Calculated properties

Within r²SCAN+rVV10, PdTe2 (space group No. 164) is found to have a unit cell volume (3 atoms) of 73.38 Å³.
Within r²SCAN, ZrAu3 (space group No. 59) is found to have a cell volume V of 146.1 Å³ and a number of atoms in the cell of 8.
Within rVV10, PtTeO3 (space group P21/m) is found to have a volume of the unit cell (Z = 2) of 160.6 Å³ and a volume per atom of 16.06 Å³.
Within PET-OMAD-S (machine-learned potential), YScTa2Ir4Sb2P2 (space group No. 6) is found to have a volume of the conventional unit cell (Z = 1) of 230.0 Å³ and a volume per atom of 19.16 Å³.
cubic PbHfO3 was studied in SevenNet-0 (machine-learned potential), where its unit-cell volume equals 71.79 Å³ and its number of atoms in the cell equals 5.
RbSm3F10 (space group No. 225) was studied in r²SCAN, where its unit cell volume (112 atoms) equals 1673 Å³.
LaRuAsH (space group No. 129) was studied in r²SCAN, where its conventional cell volume equals 136.8 Å³ and its number of atoms in the cell equals 8.
Within r²SCAN, Tb5MgIn3 (space group No. 193) is found to have a conventional cell volume of 495.9 Å³, a number of atoms in the cell of 18 and a volume per atom of 27.55 Å³.